DFT results

Crystal, Symmetry, Method, Result
Ti2Cu3, No. 12, DFT (PBEsol), unit cell volume (10 atoms) 134.0 Å³; volume per atom 13.40 Å³
Mg16PtAl12, Cm, r2SCAN meta-GGA, unit cell volume (58 atoms) 1119 Å³
ZnGa2Se4 (zinc gallium selenide), No. 111, PET-OMAD-S+D3(BJ) (machine-learned potential), unit cell volume 157.1 Å³; number of formula units Z 1
BaHfN2, I-42d, DFT (PBEsol), unit cell volume (16 atoms) 298.2 Å³
LiAuAl, No. 216, r2SCAN meta-GGA, unit cell volume (Z = 4) 217.7 Å³
L12 ZrIr3, No. 221, PET-OMat-S (machine-learned potential), unit cell volume 62.91 Å³; number of formula units Z 1
B1 lithium bromide, -, DFT (PBEsol), unit cell volume (Z = 4) 158.3 Å³
Ta2Te, No. 129, rev-vdW-DF2, unit cell volume (6 atoms) 129.4 Å³; volume per atom 21.56 Å³